At the r²SCAN level, Y2Ru2Al (Immm) shows a volume of the unit cell of 200.4 Å³, a number of atoms in the cell of 10 and a volume per atom of 20.04 Å³.
According to GGA-PBEsol, Pt5Ge (#12) has a volume of the unit cell of 361.6 Å³, a number of formula units Z of 4 and a volume per atom of 15.07 Å³.
According to HSEsol, iron trigallide (#136) has a volume of the unit cell of 240.3 Å³ and a number of formula units Z of 4.
According to r²SCAN, EuZn2Sn2 (#11) has a volume of the unit cell of 235.6 Å³, a number of atoms in the cell of 10 and a volume per atom of 23.56 Å³.
According to r²SCAN, BaAl3 (#47) has a volume of the unit cell of 95.19 Å³, a number of formula units Z of 1 and a volume per atom of 23.80 Å³.
At the PET-OMAD-S (machine-learned potential) level, Ag6InSn (#187) shows a volume of the unit cell (8 atoms) of 143.4 Å³.
At the r²SCAN level, Ni2BiS (#187) shows a volume of the unit cell of 65.36 Å³ and a number of formula units Z of 1.
According to HSE, ZnFe2Se4 (#12) (remark: doubtful) has a volume of the unit cell of 282.7 Å³, a number of atoms in the cell of 14 and a volume per atom of 20.19 Å³.
At the GGA-PBEsol level, TiVO4 (#119) shows a volume of the unit cell of 131.4 Å³, a number of formula units Z of 2 and a volume per atom of 10.95 Å³.
According to GGA-PBEsol, WCo3 (#59) has a volume of the unit cell of 89.75 Å³ and a number of formula units Z of 2.
At the LAK level, rhodium triantimonide (#204) shows a volume of the unit cell of 857.0 Å³ and a number of atoms in the cell of 32.
According to GGA-PBEsol, K3ScCl6 (#148) has a volume of the unit cell (hexagonal axes) of 894.5 Å³ and a number of atoms in the cell of 30.
According to r²SCAN, cubic perovskite KUO3 has a volume of the unit cell of 79.70 Å³, a number of formula units Z of 1 and a volume per atom of 15.94 Å³.
At the r²SCAN level, CaY2Zn9 (#166) shows a volume of the unit cell (hexagonal axes) of 648.0 Å³, a number of formula units Z of 3 and a volume per atom of 18.00 Å³.
According to BEEF-vdW, PdNiGe (P4/nmm) has a volume of the unit cell of 84.79 Å³, a number of formula units Z of 2 and a volume per atom of 14.13 Å³.
According to GGA-PBE, AlInB4N6 (Cm) has a volume of the unit cell of 238.6 Å³, a number of atoms in the cell of 24 and a volume per atom of 9.943 Å³.
At the r²SCAN level, FeNiPt6 (P4/mmm) shows a volume of the unit cell of 115.8 Å³ and a number of formula units Z of 1.
According to r²SCAN, Ba2Rh3Sn5 (#72) has a volume of the unit cell of 977.2 Å³ and a number of formula units Z of 4.
According to r²SCAN, Mo2Ru (#139) has a volume of the unit cell of 91.16 Å³ and a number of formula units Z of 2.
According to r²SCAN, ordered ScSi0.5Ge0.5 (#38) has a volume of the unit cell of 148.4 Å³, a number of atoms in the cell of 8 and a volume per atom of 18.55 Å³.
According to r²SCAN, Cs2TaOCl5 (#107) has a volume of the unit cell (Z = 2) of 547.7 Å³.
According to r²SCAN, MgRuSn (I4mm) has a volume of the unit cell of 102.6 Å³ and a number of formula units Z of 2.
According to HSE, AlHTe (#29) has a volume of the unit cell (12 atoms) of 327.1 Å³.
According to HSE, Cd2Zn4S2TeSe3 (#8) has a volume of the unit cell of 596.0 Å³ and a number of atoms in the cell of 24.